Computed values

Calculations on SnPb2Ge [P-4m2] with DFT (PBEsol) yield a volume of the unit cell of 139.1 Å³ and a number of formula units Z of 1.